Simulation summary

Sm2O2Se (P-3m1) by HSE06 -> highest spin magnetic moment among all atomic sites 4.893 μ_B
Sr4Ca3 (Immm) by r2SCAN -> first-neighbor distance r(Sr–Ca) 3.99 Å
CoNi12Al3 (P4/mmm) by r2SCAN + spin-orbit coupling -> spin part of the magnetisation 0.47 T
BaPdIn$_6$ intermetallic (P4/mmm, No. 123) by r2SCAN -> median phonon energy weighted by contribution to the resistivity at 77 K 8.2 meV